DFT results

[SCAN] SnPb₂SiO₈ (Cmmm, #65): volume of the unit cell = 285.5 Å³, number of formula units Z = 2
[r2SCAN+rVV10] cesium thorium telluride (CsTh₂Te₆) (Amm2, #38): cell volume V = 686.7 Å³, number of atoms in the cell = 18
[DFT-LDA] Ca₃Ag₂AsP₃ (Cm, #8): volume of the conventional unit cell = 366.1 Å³, number of atoms in the cell = 18, volume per atom = 20.34 Å³
[r2SCAN+SOC] intermetallic Mg₂Y₃Sn (P-3m1, #164): cell volume V = 160.4 Å³, number of formula units Z = 1, volume per atom = 26.74 Å³
[PET-OMat-S (machine-learned potential)] intermetallic BiCu (P6₃/mmc, #194): cell volume V = 87.18 Å³, number of formula units Z = 2, volume per atom = 21.80 Å³
[PET-OMat-S (machine-learned potential)] intermetallic MnGa (Pm-3m, #221): cell volume V = 26.88 Å³, number of formula units Z = 1, volume per atom = 13.44 Å³
[GGA-PBE] Al₂CO (P-6m2, #187): cell volume V (Z = 1) = 42.89 Å³, volume per atom = 10.72 Å³
[GGA-PBEsol] AlSb (Cmcm): unit-cell volume = 540.9 Å³, number of formula units Z = 12, volume per atom = 22.54 Å³
[GGA-PBE] intermetallic Nb₂Ta₃Ru₃ (R-3m, #166): cell volume V (hexagonal axes) = 403.8 Å³, number of atoms in the cell = 24
[r²SCAN] barium magnesium silicide (BaMgSi) (P2₁3, #198): volume of the unit cell (Z = 4) = 378.8 Å³
[SevenNet-0 (machine-learned potential)] ordered CuZnAs₀.₂₅P₀.₇₅ (P-43m, #215): unit cell volume = 187.6 Å³, number of atoms in the cell = 12, volume per atom = 15.63 Å³
[HSE] intermetallic Y₄ZrNbZn₆ (C2/m, #12): unit cell volume (Z = 2) = 499.0 Å³
[DFT-LDA] intermetallic MgSc₂Ir (P4/mmm, #123): cell volume = 76.89 Å³, number of formula units Z = 1
[PET-OMAD-S (machine-learned potential)] cubic Ti₃Sb: conventional cell volume = 136.7 Å³, number of atoms in the cell = 8
[GGA-PBEsol] Rh3Tl2Pb (P6/mmm): unit cell volume (6 atoms) = 122.2 Å³
[GGA-PBEsol] cesium thulium oxide (CsTmO₂) (R-3m, #166): unit cell volume (hexagonal axes) = 210.3 Å³, number of formula units Z = 3
[PET-OMat-S (machine-learned potential)] intermetallic MoMnFeZn (F-43m, #216): unit cell volume (16 atoms) = 200.4 Å³, volume per atom = 12.53 Å³
[GGA-PBE] Na3InO3 (P-1): unit cell volume (14 atoms) = 216.7 Å³, volume per atom = 15.48 Å³
[r²SCAN] RbLa2CuTe2S2 (Cmcm): unit cell volume (Z = 4) = 995.5 Å³, volume per atom = 31.11 Å³
[GGA-PBEsol] Sc (Fm-3m): volume of the unit cell = 94.34 Å³, number of atoms in the cell = 4, volume per atom = 23.58 Å³
[r²SCAN] scandium indium nitride (Sc₃In₂N₅) (Cmmm, #65): unit cell volume = 250.2 Å³, number of formula units Z = 2
[r²SCAN] NaVP₂S₆ (Fdd2, #43): volume of the unit cell (Z = 8) = 1910 Å³
[r²SCAN] CuGa5S8 (F-43m): unit cell volume = 1028 Å³, number of atoms in the cell = 56
[HSE] Sn₅Si₂C (P3m1, #156): cell volume V (Z = 1) = 207.7 Å³
[GGA-PBEsol] SnSiGe₂ (Pmc2₁, #26): cell volume V = 196.6 Å³, number of formula units Z = 2
[r2SCAN+U] olivine MgCoSiO₄: volume of the conventional unit cell (Z = 4) = 293.2 Å³
[HSE] La7YSc8O24 (Cm): unit-cell volume (80 atoms) = 1050 Å³
[r²SCAN] LaRhAl2 (Cmcm): unit cell volume = 330.9 Å³, number of atoms in the cell = 16, volume per atom = 20.68 Å³
[GGA-PBEsol] ScAlN2 (R-3m): unit cell volume (hexagonal axes) = 116.7 Å³, number of formula units Z = 3
[r2SCAN+U] bismuth manganese oxide (BiMn₂O₅) (Pbam, #55): unit cell volume (32 atoms) = 374.7 Å³
[r²SCAN] Pa3ZrS4 (Pm-3m): cell volume V = 160.8 Å³, number of atoms in the cell = 8, volume per atom = 20.10 Å³
[PBE+D3] Al₂SeS (R3m, #160): unit cell volume (hexagonal axes) = 282.0 Å³, number of formula units Z = 3